r2SCAN+U and HSE06 gives Mn2GaCrO6 (space group P1) a strongest infrared line wavenumber of 504 cm^-1, an integrated molar absorption coefficient of the strongest IR band of 1866 km/mol, a total integrated IR intensity of 8169 km/mol and a highest polar LO phonon frequency of 736 cm^-1.
r²SCAN predicts that Mg3BN3 (space group P6_3/mmc, #194) has a strongest infrared line wavenumber of 1784 cm^-1, an integrated molar absorption coefficient of the strongest IR band of 1665 km/mol, a total integrated IR intensity of 5203 km/mol and a highest polar LO phonon frequency of 1848 cm^-1.
r2SCAN+rVV10 and r2SCAN predicts that BaYAgSe3 (space group Cmcm, #63) has a strongest infrared line wavenumber of 130 cm^-1, an integrated molar absorption coefficient of the strongest IR band of 455 km/mol, a total integrated IR intensity of 1344 km/mol and a highest polar LO phonon frequency of 214 cm^-1.
r²SCAN gives Ba2CaSi4B2O14 (space group I-42m) a strongest infrared line wavenumber of 921 cm^-1, an integrated molar absorption coefficient of the strongest IR band of 2726 km/mol, a total integrated IR intensity of 17706 km/mol and a highest polar LO phonon frequency of 1176 cm^-1.
r²SCAN predicts that Ca2Ti2O5Se2 (space group C2/m, #12) has a strongest infrared line wavenumber of 930 cm^-1, an integrated molar absorption coefficient of the strongest IR band of 3910 km/mol, a total integrated IR intensity of 17813 km/mol and a highest polar LO phonon frequency of 1042 cm^-1.
r2SCAN+U and HSE06 gives YFeTeO6 (space group P-31c, #163) a strongest infrared line wavenumber of 479 cm^-1, an integrated molar absorption coefficient of the strongest IR band of 1614 km/mol, a total integrated IR intensity of 7417 km/mol and a highest polar LO phonon frequency of 742 cm^-1.
r2SCAN and HSE06 predicts that Ba2LaRuO6 (space group C2/m, #12) has a strongest infrared line wavenumber of 487 cm^-1, an integrated molar absorption coefficient of the strongest IR band of 2702 km/mol, a total integrated IR intensity of 13703 km/mol and a highest polar LO phonon frequency of 697 cm^-1.
r2SCAN+rVV10 and r2SCAN predicts that W2TeSe3 (space group P3m1, #156) has a strongest infrared line wavenumber of 230 cm^-1, an integrated molar absorption coefficient of the strongest IR band of 56.1 km/mol, a total integrated IR intensity of 112 km/mol and a highest polar LO phonon frequency of 304 cm^-1.
r2SCAN+rVV10 and r2SCAN gives Ba2NBr (space group R-3m, #166) a strongest infrared line wavenumber of 145 cm^-1, an integrated molar absorption coefficient of the strongest IR band of 2070 km/mol, a total integrated IR intensity of 2939 km/mol and a highest polar LO phonon frequency of 411 cm^-1.
r2SCAN+rVV10 and r2SCAN gives La5InSe8 (space group I-4, #82) a strongest infrared line wavenumber of 124 cm^-1, an integrated molar absorption coefficient of the strongest IR band of 1373 km/mol, a total integrated IR intensity of 4681 km/mol and a highest polar LO phonon frequency of 207 cm^-1.
r²SCAN predicts that La2O3 (space group R-3c) has a strongest infrared line wavenumber of 225 cm^-1, an integrated molar absorption coefficient of the strongest IR band of 2513 km/mol, a total integrated IR intensity of 4948 km/mol and a highest polar LO phonon frequency of 546 cm^-1.
r2SCAN+rVV10 and r2SCAN predicts that KCuTe (space group P6_3/mmc, #194) has a strongest infrared line wavenumber of 183 cm^-1, an integrated molar absorption coefficient of the strongest IR band of 102 km/mol, a total integrated IR intensity of 211 km/mol and a highest polar LO phonon frequency of 194 cm^-1.
r2SCAN+rVV10 and r2SCAN predicts that K2CuSb (space group Cmcm, #63) has a strongest infrared line wavenumber of 85 cm^-1, an integrated molar absorption coefficient of the strongest IR band of 84.5 km/mol, a total integrated IR intensity of 329 km/mol and a highest polar LO phonon frequency of 253 cm^-1.
r²SCAN gives K2Ca4USi4O16 (space group P-1, #2) a strongest infrared line wavenumber of 953 cm^-1, an integrated molar absorption coefficient of the strongest IR band of 2409 km/mol, a total integrated IR intensity of 18904 km/mol and a highest polar LO phonon frequency of 1099 cm^-1.
r²SCAN predicts that Sr2GaAlS5 (space group Cmc21) has a strongest infrared line wavenumber of 223 cm^-1, an integrated molar absorption coefficient of the strongest IR band of 751 km/mol, a total integrated IR intensity of 3857 km/mol and a highest polar LO phonon frequency of 449 cm^-1.
r²SCAN gives Ti2Ni2GaBi (space group I-42d) a strongest infrared line wavenumber of 286 cm^-1, an integrated molar absorption coefficient of the strongest IR band of 836 km/mol, a total integrated IR intensity of 2576 km/mol and a highest polar LO phonon frequency of 307 cm^-1.